Simulation summary

Task: estimate the r2SCAN + SOC result for Co₂₁Ga₂B₆ (space group Fm3̄m).
Answer: net spin magnetization 1.09 T